compound; symmetry; system; theory; result
NaAlSiSe4; I-4; -; HSE12; lowest optical phonon at the zone centre (negative if imaginary) 63.79 cm⁻¹
Sn3Pt2S8Se2; P3m1; -0.5% uniaxial strain along [11-20]; r2SCAN+D3(BJ); lowest optical phonon at the zone centre (negative if imaginary) 14.17 cm⁻¹
LaBrClI; Pm; +1.12% shear deformation between [100] and [010]; SevenNet-l3i5 (machine-learned potential); lowest optical phonon at the zone centre (negative if imaginary) 49.66 cm⁻¹
Ti2ZnGe; P4/mmm; -; DFT-r2SCAN; lowest optical phonon at the zone centre (negative if imaginary) 158.9 cm⁻¹
Ga3TeSe2; Cm; -1% (001) biaxial strain; PET-OMAD-S+D3(BJ) (machine-learned potential); lowest optical phonon at the zone centre (negative if imaginary) 42.65 cm⁻¹
PtRu2Ta; I-4m2; -; MACE-MPA-0 (machine-learned potential); lowest optical phonon at the zone centre (negative if imaginary) 98.12 cm⁻¹
Hf5BN4; I4/m; P = 1.5 GPa; PET-OMAD-S (machine-learned potential); lowest optical phonon at the zone centre (negative if imaginary) 129.9 cm⁻¹
CrRh3; Pm-3m; -; DFT-PBEsol; lowest optical phonon at the zone centre (negative if imaginary) 168.4 cm⁻¹
RbMgCl3; Pm-3m; +1% biaxial strain in the (110) plane; WC; lowest optical phonon at the zone centre (negative if imaginary) 65.21 cm⁻¹
Sn2PtPdS8; P-1; +1.2% (100) biaxial strain; HSE06+D3(BJ); lowest optical phonon at the zone centre (negative if imaginary) 77.57 cm⁻¹
ordered WS0.75Se1.25; P3m1; +1.2% (0001) biaxial strain; PET-OMAD-S+D3(BJ) (machine-learned potential); lowest optical phonon at the zone centre (negative if imaginary) 20.94 cm⁻¹
CuSrGe2; R-3m; -; DFT-PBEsol; "lowest optical phonon at the zone centre (negative if imaginary) 102.4 cm⁻¹; resistivity from phonons at 300 K (in the basal plane) 18.14 μΩ cm; resistivity from phonons at 300 K (along c) 27.73 μΩ cm; electron-phonon coupling constant λ 0.398; electrons' mean free path at 300 K 8.986 nm"
Ca2N2S; C2/c; +0.8% strain applied along the [010] axis; SevenNet-l3i5 (machine-learned potential); lowest optical phonon at the zone centre (negative if imaginary) 112.3 cm⁻¹
Rh2CuZn3; Cmmm; -; DFT-r2SCAN; lowest optical phonon at the zone centre (negative if imaginary) 80.71 cm⁻¹
Ga2AuPt3Mg4; C2; +1% (001) biaxial strain; DFT-PBEsol; lowest optical phonon at the zone centre (negative if imaginary) 49.11 cm⁻¹
Al2InP3; I-4m2; -; DFT-r2SCAN; "lowest optical phonon at the zone centre (negative if imaginary) 91.96 cm⁻¹; mean lattice thermal conductivity at 300 K 34.92 W/(m K); lattice thermal conductivity across the c axis at 300 K 40.91 W/(m K); mean lattice thermal conductivity at 300 K with a single isotope of each element 35.00 W/(m K)"
V2MoN3; R32; -; DFT (LDA); lowest optical phonon at the zone centre (negative if imaginary) 331.7 cm⁻¹
MoCr3Nb2; R-3m; +1% biaxial (0001) strain at constant perpendicular cell length; DFT-PBEsol; lowest optical phonon at the zone centre (negative if imaginary) 154.2 cm⁻¹
TiHfSe2Te2; Pm; -; r2SCAN+D3(BJ); lowest optical phonon at the zone centre (negative if imaginary) 76.77 cm⁻¹
HgPb2ZnS4; P-42m; at the lattice parameters of ZnCd2HgS4; DFT-r2SCAN; lowest optical phonon at the zone centre (negative if imaginary) -83.91 cm⁻¹
cubic Li3Sb; -; +2.4% shear deformation between [110] and [001]; SevenNet-0 (machine-learned potential); lowest optical phonon at the zone centre (negative if imaginary) 141.0 cm⁻¹
ordered Sn0.4Si0.1Ge0.5; Imm2; -; MACE-MPA-0 (machine-learned potential); lowest optical phonon at the zone centre (negative if imaginary) 33.52 cm⁻¹
Na2GeN2; I4/mmm; -; DFT-PBEsol; lowest optical phonon at the zone centre (negative if imaginary) 96.69 cm⁻¹
Zn3AgY3Si2; P-62m; -; DFT-PBEsol; "lowest optical phonon at the zone centre (negative if imaginary) 103.7 cm⁻¹; resistivity from phonons at 300 K (in the basal plane) 50.32 μΩ cm; resistivity from phonons at 300 K (along c) 21.56 μΩ cm; electron-phonon coupling constant λ 0.175; electrons' mean free path at 300 K 10.55 nm"